lanthanum titanium manganese boride (LaTiMnB2) (No. 22) | DFT-LDA (remark: another spin order may be lower) | total magnetic moment per formula unit: 0.89 μB
Cu3TaTe4 (P-42m) | r²SCANh | total magnetic moment per formula unit: 0.00 μB
LaPI (No. 12) | r²SCAN+rVV10 | total magnetic moment per formula unit: 0.00 μB
ScCoNi (R3m) | r2SCAN meta-GGA (remark: the magnetic order is undecided) | total magnetic moment per formula unit: 1.19 μB
Sc3ZrTi2Co6 (Cmmm) | r2SCAN meta-GGA (remark: doubtful: two programs disagree under PBEsol; another spin order may be lower) | total magnetic moment per formula unit: 3.43 μB
mercury manganese telluride (HgMn2Te4) (No. 227) | r2SCAN meta-GGA | total magnetic moment per formula unit: 8.00 μB
Hg4O2BrF (P1) | r²SCAN+rVV10 | total magnetic moment per formula unit: 0.00 μB
BaV3O8 (P21/m) | HLE16 (remark: other calculations of this phase find no net moment) | total magnetic moment per formula unit: 1.00 μB